DFT results

Ca5Sn3 in I4/mcm | r²SCAN | rigidity modulus 25.2 GPa | Young's modulus E 60.8 GPa | Poisson's ratio 0.21 | volumetric mass density 3.61 g/cm^3 | B 33.9 GPa | A^U 0.46
InAlTe3 in Cc, No. 9 | r2SCAN and r2SCAN+rVV10 (remark: signs depend on the cell's orientation) | linear electro-optic coefficient r33 17.0 pm/V | linear electro-optic coefficient r11 -5.84 pm/V | linear electro-optic coefficient r62 4.48 pm/V | linear electro-optic coefficient r21 4.29 pm/V | linear electro-optic coefficient r23 -3.86 pm/V | linear electro-optic coefficient r42 -3.80 pm/V
Na3MnNp2Te6 in C2/m | r2SCAN+rVV10 | resistivity–mean free path product along the worst axis 714 ×10⁻¹⁶ Ω m² | spin polarization P of the electric current 100 %
ZrNi5Si in P4/mmm, No. 123 | r²SCAN | Bader partial charge averaged over Zr sites 1.58 e | Bader partial charge averaged over Ni sites -0.43 e | Bader partial charge averaged over Si sites 0.56 e
YCu2O4 in C2/c, No. 15 | r²SCAN | pressure coefficient of the highest-frequency mode 4.2 cm-1/GPa | −d ln ω_max/d ln V 1.09 | minimum Grüneisen coefficient of vibrational modes with wavenumbers of at least 50 cm-1 0.1 | modulus of volume elasticity 171 GPa
K3CeY3Te8 in R-3m, No. 166 | r2SCAN+rVV10 | K 3p electron count per atom (filled states) 6.0 | barycentre of the filled part of the K 3p band referenced to the valence band edge Ev -13.63 eV | Ce 5d electron count per atom (filled states) 2.1 | Ce 4f electron count per atom (filled states) 1.1 | barycentre of the filled part of the Ce 4f band referenced to the valence band edge Ev -0.57 eV | Y 4d electron count per atom (filled states) 1.8
Na2ThP2 in P-3m1, No. 164, +3% uniaxial strain along [0001] | r2SCAN+SOC | E(ε) − E(0) 3.475 meV/atom | σ_uniaxial (tensile > 0) 1.447 GPa
Sc6RuPd in I4/mmm, No. 139 | r²SCAN | Pd magnetic moment 0.08 Bohr magnetons
CaYIn in P63/mmc, No. 194 | r²SCAN | ΔEf -0.5 eV per atom
Rb4MgBr6 in R-3c, No. 167 | r2SCAN+rVV10 | electric field gradient Vzz at Mg -0.021 ×10²¹ V/m² | Mg quadrupolar asymmetry parameter ηQ 0.00 | unsigned quadrupole coupling constant (QCC) of Mg 0.099 MHz | position of the highest-frequency peak in the magnesium NQR spectrum 0.030 MHz | electric field gradient Vzz at Br 9.89 ×10²¹ V/m² | Br quadrupolar asymmetry parameter ηQ 0.26
Sr6AgZn in I4/mmm, No. 139 | r²SCAN | cohesive energy 1.98 eV per atom | volumetric mass density 3.45 g/cm^3
CH/gallium germanium telluride van der Waals heterostructure | r2SCAN+rVV10 with HSE06 band edges | CBM of the top layer relative to the bottom layer 2.64 eV
C14 Laves phase Na2Ba in P63/mmc | r²SCAN | reflectivity (450 nm) 63 % | reflectivity (550 nm) 76 % | reflectivity (633 nm) 76 % | reflectivity (650 nm) 76 %
AgGa(SO4)2 in C2/m | HSE06 | high-frequency dielectric constant ε∞ 2.73 | refractive index (RI) 1.65 | birefringence δ 0.031 | reflectivity below the band gap 0.061 | electronic dipole polarizability 12.9 Å³ per formula unit
CaMn(SeO4)2 in I-4m2, No. 119, at 300 K | r2SCAN+U | a-axis lattice thermal conductivity of a single 100 nm grain 1.4 W m⁻¹ K⁻¹ | lattice thermal conductivity κL of an individual 100 nm crystallite along the b axis 1.4 W m⁻¹ K⁻¹ | lattice thermal conductivity along the c axis within a single 100 nm grain 1.8 W m⁻¹ K⁻¹
Sr6Ca5 in Immm, No. 71 | r²SCAN | density of states at the Fermi level 1.08 per eV per atom